Computed values

MgSnTe2 (space group P3m1) was studied in r2SCAN+rVV10, where its area-normalized exfoliation energy equals 55.1 meV Å⁻², its energy per atom required to isolate a layer from the bulk equals 242 meV atom⁻¹, its exfoliation energy of the unrelaxed monolayer equals 67.1 meV Å⁻², its electrostatic potential step across the monolayer equals 2.40 eV and its monolayer thickness between outermost atomic centers equals 5.13 Å.